Calculated properties

Crystal; Space group; Method; Remark; Result
TiCoPt; Pmmn; r2SCAN; -; "largest atomic moment 1.76 μB; magnetisation 0.00 T; size of the spin polarisation at Fermi level 0.00 %; lead of parallel spins over the best other order -6 meV per magnetic atom"
CaSmNiFeO6; Pc; r2SCAN+U; 4f moments left out; "largest atomic moment 3.17 μB; magnetisation 0.54 T; lead of parallel spins over the best other order 64 meV per magnetic atom"
Cu3WO6; Pa-3; HSE06; -; "largest atomic moment 0.74 μB; magnetisation 0.00 T; lead of parallel spins over the best other order -5 meV per magnetic atom"
NiPdO3; R3c; r2SCAN+U; -; "largest atomic moment 1.64 μB; magnetisation 0.00 T; lead of parallel spins over the best other order -32.5 meV per magnetic atom"